## CeCs2I6 (Fm-3m)
r2SCAN+rVV10 results
band centre from the valence band top (filled shells, I 5p): -1.28 eV

## silver thioarsenite (Ag3AsS3) (C2/c)
DFT (r2SCAN) results
band centre from the valence band top (filled shells, S 3p): -3.20 eV

## IrPbRbCl6 (P-31c)
r2SCAN+rVV10 results
band centre from the valence band top (filled shells, Ir 5d): -2.30 eV
electrons per atom (filled shells, Cl 3p): 5.4
band centre from the valence band top (filled shells, Cl 3p): -3.16 eV

## PbCs2GeCl6 (Fm-3m)
r2SCAN+rVV10 results
band centre from the valence band top (filled shells, Ge 4s): -6.78 eV
electrons per atom (filled shells, Ge 4p): 1.5
electrons per atom (filled shells, Cl 3p): 5.5
band centre from the valence band top (filled shells, Cl 3p): -3.61 eV